Q: What does r²SCAN+rVV10 give for C$_8$H$_7$BrO$_2$Ru (P-1)?
A: The unit cell volume (Z = 2) is 441.6 Å³.

Q: What does DFT (PBEsol) give for RhPd (P4/mmm)?
A: The unit cell volume is 28.01 Å³ and the number of formula units Z is 1.

Task: estimate the DFT (PBE) result for Ag (Fm-3m).
Answer: unit cell volume 71.30 Å³ and number of atoms in the cell 4

Q: What does hybrid DFT (HSE06) give for La$_2$BiMn$_6$Rh$_7$O$_{24}$ (R-3)?
A: The unit cell volume (hexagonal axes, 120 atoms) is 1300 Å³.

Task: estimate the DFT (r2SCAN) result for BiTiO3 (R-3c).
Answer: unit cell volume (hexagonal axes) 361.5 Å³, number of atoms in the cell 30 and volume per atom 12.05 Å³

Q: What does PET-OMAD-S (machine-learned potential) give for Y$_2$PdInGe$_4$ (P4/mmm)?
A: The unit cell volume is 154.7 Å³ and the number of atoms in the cell is 8.

Task: estimate the MACE-MPA-0 (machine-learned potential) result for PdNi3SiGe3 (Pm).
Answer: unit cell volume 111.8 Å³, number of atoms in the cell 8 and volume per atom 13.97 Å³

Q: What does r²SCAN0 give for K$_2$Hf$_3$O$_6$(O$_2$) (P-1)?
A: The unit cell volume (26 atoms) is 399.6 Å³.

Q: What does DFT (r2SCAN) give for Ag3Ga2FeSeS5 (P1)?
A: The unit cell volume is 525.3 Å³, the number of atoms in the cell is 24 and the volume per atom is 21.89 Å³.

Q: What does PBE+U give for CuMnO2 (C2/m)?
A: The unit cell volume is 97.52 Å³, the number of atoms in the cell is 8 and the volume per atom is 12.19 Å³.

Task: estimate the DFT (PBEsol) result for Cd$_5$HgS$_5$Se (P3m1).
Answer: unit cell volume (Z = 1) 305.8 Å³

Task: estimate the PET-OMat-S (machine-learned potential) result for LiTiCo$_4$Si$_2$ (P4/mmm).
Answer: unit cell volume 88.18 Å³ and number of atoms in the cell 8

Task: estimate the r²SCAN+rVV10 result for stannite-type Cu$_2$CdGeTe$_4$.
Answer: unit cell volume (Z = 2) 450.7 Å³

Q: What does PET-OMat-S (machine-learned potential) give for AgAu2CuIn2 (P3m1)?
A: The unit cell volume is 111.4 Å³ and the number of atoms in the cell is 6.

Q: What does r²SCAN+rVV10 give for MgBe$_3$Se$_4$ (I-42m)?
A: The unit cell volume (Z = 2) is 305.6 Å³.

Q: What does r²SCAN+rVV10+SOC give for CdPb2As2 (R-3m)?
A: The unit cell volume (hexagonal axes, Z = 3) is 394.2 Å³ and the volume per atom is 26.28 Å³.

Task: estimate the vdW-DF-cx result for Ge$_2$Se$_3$ (P6$_3$/mmc).
Answer: unit cell volume 221.5 Å³ and number of atoms in the cell 10

Q: What does EAM (force field) give for AuAg (Pm-3m)?
A: The unit cell volume (2 atoms) is 34.33 Å³.

Q: What does GFN1-xTB (tight binding) give for wurtzite BP (P63mc)?
A: The unit cell volume (4 atoms) is 47.93 Å³ and the volume per atom is 11.98 Å³.

Q: What does DFT (PBEsol) give for Sr3SnS (Pm-3m)?
A: The unit cell volume (Z = 1) is 173.5 Å³ and the volume per atom is 34.70 Å³.

Q: What does SevenNet-l3i5+D3(BJ) (machine-learned potential) give for Li$_3$Sb (Immm)?
A: The unit cell volume is 129.9 Å³ and the number of formula units Z is 2.

Q: What does DFT (r2SCAN) give for Y$_4$ZrRh$_5$ (P4/mmm)?
A: The unit cell volume is 195.2 Å³ and the number of formula units Z is 1.

Task: estimate the DFT (r2SCAN) result for NiC (Cmcm).
Answer: unit cell volume 65.19 Å³, number of formula units Z 4 and volume per atom 8.149 Å³

Q: What does BEEF-vdW give for In$_4$AlP$_5$ (Imm2)?
A: The unit cell volume is 507.9 Å³ and the number of formula units Z is 2.